[HSE] Mg3ZnCd (Imm2): incompressibility = 44 GPa
[r²SCAN] rhombohedral Ta2Zn2KF15 (No. 167): incompressibility = 21 GPa
[GGA-PBEsol] tetragonal InPdCa2 (No. 123): incompressibility = 48 GPa
[r²SCAN] tetragonal AlGaAgP5 (No. 82): incompressibility = 88 GPa
[r²SCAN] orthorhombic Cd2PdLa (No. 63): incompressibility = 75 GPa
[r²SCAN] HoCo3B2 (P6/mmm): incompressibility = 212 GPa
[r²SCAN] Co2As (Amm2): incompressibility = 171 GPa
[r²SCAN] hexagonal MoNb3B8 (No. 191): incompressibility = 302 GPa
[r²SCAN] beta-Al2TiO5 (Cmcm): incompressibility = 203 GPa
[r²SCAN] W15IrC16 (Fmm2): incompressibility = 402 GPa
[r²SCAN] hexagonal Cr3W4 (No. 191): incompressibility = 305 GPa
[r²SCAN] La3RhGa3Si2 (P-62m): incompressibility = 78 GPa
[r²SCAN] Sc8Ge3Te4Se (R-3m): incompressibility = 74 GPa
[r²SCAN] ScPt5P (P4/mmm): incompressibility = 225 GPa
[r²SCAN] tetragonal RhCaSiN (No. 129): incompressibility = 129 GPa
[PET-OMat-S (machine-learned potential)] trigonal InZn2Sb2 (No. 164): incompressibility = 40 GPa